DFT results

We ran r2SCAN meta-GGA on ZnGa2AlAs4 (space group I-42m, No. 121) and found that its orbital-resolved DOS at EF for Zn 3d (eV⁻¹ per Zn atom) is 0.043, its orbital-resolved DOS at EF for Ga 4s (eV⁻¹ per Ga atom) is 0.006, its orbital-resolved DOS at EF for Ga 4p (eV⁻¹ per Ga atom) is 0.089, its orbital-resolved DOS at EF for Al 3p (eV⁻¹ per Al atom) is 0.083, its orbital-resolved DOS at EF for As 4s (eV⁻¹ per As atom) is 0.007 and its orbital-resolved DOS at EF for As 4p (eV⁻¹ per As atom) is 0.54.
When Hg4ZnAs2I4 (space group I-4, No. 82) is calculated with HSE06 hybrid DFT, the theoretical Eg is 1.7 eV.
We ran r2SCAN meta-GGA on CaTa4O11 (space group P6322, No. 182) and found that its averaged LO-phonon energy ELO is 80 meV.
When CaPtGe3 (space group I4mm, No. 107) is calculated with r2SCAN meta-GGA, the minimum Pt–Ge interatomic distance is 2.43 Å and the minimum Ca–Ge interatomic distance is 3.28 Å.
In experiments on BiTaO4 (phase not stated), the density is 9.149 g/cm³ (from XRD lattice parameters). We ran HSE06 hybrid DFT on BiTaO4 (space group I41/a, No. 88) and found that its mass per unit volume is 9.406 g cm⁻³, its mean nearest-neighbor separation is 1.964 Å, its lattice constant a is 5.320 Å, its c lattice constant is 11.33 Å and its ⟨d⟩ from the Ta site to its 4 NNs is 1.870 Å.
When LaInS3 (space group P21/m) is calculated with r2SCAN meta-GGA, the mean La Bader volume is 20.8 Å³, the mean In Bader volume is 15.5 Å³ and the mean S Bader volume is 27.8 Å³.
When monoclinic Ag2ZnSiO4(010) with a B2 TbZn(100) overlayer is calculated with r²SCAN+rVV10 (remark: this method failed a lab check: work of separation), the work of separation W_sep is 3.94 J m⁻².
We ran r2SCAN meta-GGA on Li4Ba3Si2N6 (space group C2/m, No. 12) and found that its volume is 13 Å^3/atom.
We ran r2SCAN meta-GGA on Ti3CoAu (space group Cmcm, No. 63) and found that its total DOS at the Fermi energy calculated with SOC is 0.70 per eV per atom.
When Ru5Pt2Si2Ge2 (space group P3m1) (at 20 GPa) is calculated with MACE-MPA-0 (machine-learned potential), the volume is 14 Å^3/atom.
When Cu6TiGeS8 (space group F-43m, No. 216) is calculated with r2SCAN meta-GGA, the bulk modulus is 86 GPa.
When WMo8 (space group I4/mmm, No. 139) is calculated with r2SCAN meta-GGA, the Drude plasma frequency is 7.94 eV, the Fermi-surface rms average of vF is 8.59 ×10⁵ m/s, the ρ0λ product is 7.09 ×10⁻¹⁶ Ω m², the ωp,min is 7.86 eV, the largest intraband plasma frequency is 8.12 eV and the resistivity–mean free path product along the best axis is 6.84 ×10⁻¹⁶ Ω m².
When ZrGe4SiN8 (space group R3m) is calculated with GW (G0W0 from r²SCAN), the theoretical min. direct gap is 2.626 eV.
When IrGa2 (space group Immm, No. 71) is calculated with MACE-MPA-0 (machine-learned potential), the softest optical mode frequency at q = 0 (negative if unstable) is 89.07 cm^-1.
We ran HSE06 + SOC on electrons in Ba2BN2F (space group Pnma) and found that its largest ratio of power factor to scattering time at 300 K with a thermopower of at least 100 μV/K in magnitude is 14 ×10¹⁰ W/(m K² s).
We ran DFT (PBEsol) on KLuO2 (space group P63/mmc, No. 194) (strained +6.75% in shear between [1-100] and [11-20]) and found that its softest optical mode frequency at q = 0 (negative if unstable) is 40.09 cm^-1.
When Y3NiPt8 (space group Cm, No. 8) is calculated with r2SCAN meta-GGA, the D(EF) is 0.59 per eV per atom.
We ran r²SCAN+rVV10 on Cs2Hg2UTe4 (space group P2/m, No. 10) and found that its on-site magnetic moment m_U is 2.17 Bohr magnetons.
We ran HSE06 + SOC on p-type conduction in NH4AgMoS4 (space group I-4, No. 82) and found that its absolute Seebeck coefficient S(T = 600 K) at doping level N = 1e+18 cm⁻³ is 768 μV/K, its absolute Seebeck coefficient S(T = 600 K) at doping level N = 1e+19 cm⁻³ is 570 μV/K, its absolute Seebeck coefficient S(T = 600 K) at doping level N = 1e+20 cm⁻³ is 371 μV/K and its absolute Seebeck coefficient S(T = 600 K) at doping level N = 1e+21 cm⁻³ is 172 μV/K.
When MgZnSnO4 (space group Imma, No. 74) is calculated with HSE06 hybrid DFT, the theoretical smallest valence-to-conduction band separation at the same k-point is 3.93 eV and the theoretical band gap in the presence of spin-orbit coupling is 3.94 eV.
When Sr2CaPd3Si6 (space group C2/m, No. 12) is calculated with HISS, the volume is 20 Å^3/atom.
When Na2O (anti-fluorite, Fm-3m) is measured, the formation enthalpy is -99.4 kcal/mol (298 K). We ran RPA@r²SCAN on Na2O (space group P42/mnm, No. 136) (remark: doubtful: it includes the strain energy of another functional's geometry) and found that its E_form is -1.4 eV per atom.
When substitutional Mg on the Y site in Y3InO6 (space group R-3, No. 148) (under the most favorable growth conditions for the defect) is calculated with r²SCAN with HSE06 band edges (remark: further charges may be stable), the ΔEf(q = +1) with the Fermi energy at the VBM is 1.56 eV, the ΔEf(q = 0) with the Fermi energy at the VBM is 2.33 eV and the ΔEf(q = -1) with the Fermi energy at the VBM is 3.52 eV.
When a vacancy on the O sublattice adjacent to substitutional Al on the Mg site in MgO (space group Fm-3m, No. 225) is calculated with r2SCAN meta-GGA, the lowest total energy found for defects 3.64 Å apart minus that of the nearest pair in the +3 charge state is -0.18 eV and the lowest total energy found for defects 4.7 Å apart minus that of the nearest pair in the +3 charge state is -0.18 eV.